{"formula": "ZnMg₄S₃Se₂", "sg": "#8", "xc": "HSE06 hybrid DFT", "volume of the conventional unit cell [Å³]": 469.8, "number of formula units Z": 2, "volume per atom [Å³]": 23.49}
{"formula": "TlBa₂IO₆", "sg": "#148", "xc": "MS-PBEl", "unit cell volume (hexagonal axes, Z = 3) [Å³]": 532.7}
{"formula": "AgAu₃", "sg": "#25", "xc": "GGA-PBEsol", "volume of the conventional unit cell [Å³]": 67.74, "number of atoms in the cell": 4}
{"formula": "Ru₂Zr", "sg": "#194", "xc": "r2SCAN meta-GGA", "unit cell volume [Å³]": 196.2, "number of formula units Z": 4, "volume per atom [Å³]": 16.35}